Computed values

[DFT-r2SCAN] monoclinic TlCr4VS8 (thallium chromium vanadium sulfide) [#8]: magnetic moment = 0.00 μ_B/atom
[BEEF-vdW] monoclinic IrCo2Ni8 intermetallic [#12]: magnetic moment = 0.82 μ_B/atom